First-principles data

| crystal | symmetry | functional | lowest optical phonon at Γ (negative if imaginary) by r2SCAN [cm⁻¹] | highest phonon at Γ without the LO shift by r2SCAN [cm⁻¹] | lowest phonon among the waves that double the cell (negative if imaginary) by r2SCAN [cm⁻¹] | most imaginary phonon (negative, or 0 if there is none) by r2SCAN [cm⁻¹] | top of the phonon spectrum by r2SCAN [cm⁻¹] | mean phonon frequency by r2SCAN [cm⁻¹] |
|---|---|---|---|---|---|---|---|---|
| Ba3TeO6 | P21/c, monoclinic | r2SCAN, harmonic | 34 | 682 | 20 | 0 | 685 | 286 |